Mn5OF11 (P1) / HSE06 / computed bandgap: 1.46 eV
Y6C2SeS3 (C2/m, #12) / HSE06 / computed bandgap: 0.00 eV
chlorargyrite (AgCl) / r²SCAN / computed bandgap: 1.41 eV; vs measured: band gap 3.29 eV (indirect)
C5H3Br2N (Fmm2) / GW (G0W0 from r2SCAN) / computed bandgap: 5.95 eV
Ni4CoW3 (P4/mmm, #123) / SCAN / computed bandgap: 0.00 eV
CaBa2C3N6 (C2/m, #12) / mTASK / computed bandgap: 5.67 eV
SnNi2Sr2Si3 (Cm, #8), ε_[100] = +0.75%, uniaxial / HSE06 / computed bandgap: 0.00 eV
CsRbK4Bi2 (P-6m2) / HSE06 / computed bandgap: 0.21 eV
CoFeLa2O6 (R-3, #148), ε_[0001] = -2.25%, uniaxial / HSE06 / computed bandgap: 2.92 eV
Cr2V (Fd-3m, #227) / MS2 / computed bandgap: 0.00 eV
In3Pt2Ba3 (Cmcm, #63) / r²SCAN / computed bandgap: 0.00 eV
GaCdTiMg (Pmmm, #47) / rMS-RPBEl / computed bandgap: 0.00 eV
NaLiAlBTe4 (I-4) / B3LYP / computed bandgap: 3.08 eV
W2Na2O7 (Cmce, #64) / DD-r2SCANH with spin-orbit coupling / computed bandgap: 6.95 eV
Cu12La4Ba8O27 (C2/m, #12) / HSE06 / computed bandgap: 0.00 eV
ULiRbSe3 (P21/m, #11) / r2SCAN+rVV10 / computed bandgap: 0.00 eV